Calculated properties

According to r2SCAN, Ru2TaGe [I4/mmm] has an abs. cross section per particle volume (small sphere in water, 400–700 nm) of 3.8 μm²/μm³ and an abs. cross section per particle volume (small sphere in water, 700–1350 nm) of 2.9 μm²/μm³.
At the r2SCAN level, Ni₄As [I4/m, No. 87] shows a Drude plasma energy ħΩ_p of 4.72 eV, a square root of the mean-square Fermi velocity of 3.26 ×10⁵ m/s, a ρλ of 7.73 ×10⁻¹⁶ Ω m², a plasma frequency along the direction where it is lowest of 4.61 eV, a max. plasma freq. of 4.77 eV and a resistivity–mean free path product along the best axis of 7.27 ×10⁻¹⁶ Ω m².